## alpha-Zr2N2S(10-10) surface, terminated by half a plane of S over ZrN
DFT-r2SCAN results
surface energy: 1.50 J/m2

## orthorhombic ordered GeTe0.25Se0.75(010) surface (Pmn21, orthorhombic), terminated by 2 Ge over 2 Se
r2SCAN+rVV10 results
surface energy: 0.36 J/m2

## orthorhombic LaPt(110) surface (Cmcm, orthorhombic), terminated by Pt over La
DFT-r2SCAN results
surface energy: 1.07 J/m2

## rhombohedral TaSe(0001) surface (R-3m, rhombohedral)
r2SCAN+D4 results
surface energy: 0.15 J/m2

## orthorhombic Y2CuGe6(010) surface (Amm2, orthorhombic), film thickness 8.0 Å
DFT-r2SCAN results
remark: doubtful: it includes the strain energy of another functional's geometry
surface energy: 0.88 J/m2

## monoclinic Ba4FeNbO8(102) surface (P21/c, monoclinic)
r2SCAN+U results
surface energy: 0.67 J/m2

## tetragonal ScFe2Si2(116) surface (I4/mmm, tetragonal)
DFT-r2SCAN results
surface energy: 1.88 J/m2

## tetragonal BeAlF5(101) surface (P4/n, tetragonal)
DFT-r2SCAN results
surface energy: 0.84 J/m2